Simulation summary

We ran PBEsol on orthorhombic ordered MgS<sub>0.2</sub>Se<sub>0.8</sub> (Immm) and found that its unit-cell volume (20 atoms) is 393.1 Å³.